Computed values

At the r2SCAN meta-GGA level, orthorhombic Mg5IrAu2 intermetallic [No. 55] shows a mean atomic volume of 17.4 Å³ per atom. At the PET-MAD-S 1.6 (machine-learned potential) level, monoclinic Sc3Ir2Ga4 intermetallic [No. 12] shows a mean atomic volume of 17.0 Å³ per atom. At the r2SCAN meta-GGA level, hexagonal LaIr3Pd2 intermetallic [No. 191] shows a La 5d PDOS at E_F (states/eV/La atom) of 0.19, a La 4f PDOS at E_F (states/eV/La atom) of 0.053, an Ir 5d PDOS at E_F (states/eV/Ir atom) of 1.12 and a Pd 4d PDOS at E_F (states/eV/Pd atom) of 0.32. At the r2SCAN+rVV10 level, monoclinic ordered AgInSe0.5S1.5 [No. 5] (at T = 300 K) shows a κ_L along a of 0.60 W m-1 K-1, a b-axis lattice thermal conductivity of 0.45 W m-1 K-1 and a κ_L along c of 0.55 W m-1 K-1. At the r2SCAN meta-GGA level, tetragonal barium indium germanide Ba5InGe2 [No. 140] shows a Ba 5d PDOS at E_F (states/eV/Ba atom) of 0.27, an In 5s PDOS at E_F (states/eV/In atom) of 0.007, an In 5p PDOS at E_F (states/eV/In atom) of 0.95, a Ge 4s PDOS at E_F (states/eV/Ge atom) of 0.006 and a Ge 4p PDOS at E_F (states/eV/Ge atom) of 0.36. At the PET-OMAD-S (machine-learned potential) level, CrB-type BV [No. 63] ((100) plane strained biaxially by +1.2%) shows an elastic strain energy of 4.599 meV per atom and a mean in-plane stress σ_∥ (positive = tensile) of 6.881 GPa. At the r2SCAN + SOC level, holes in benitoite-type BaO9Si4 shows a maximum PF/τ at 300 K of 13 ×10¹⁰ W/(m K² s), a maximum PF/τ at 600 K of 29 ×10¹⁰ W/(m K² s) and a maximum PF/τ at 900 K of 37 ×10¹⁰ W/(m K² s). At the r2SCAN meta-GGA level, tetragonal Ba2AuZn3Sn4 intermetallic [No. 115] shows a N(E_F) including spin-orbit coupling of 0.30 per eV per atom.